Computed values

Ni10Ge2AsO16 (R-3m); r2SCAN meta-GGA; magnetic moment per formula unit 7.65 μB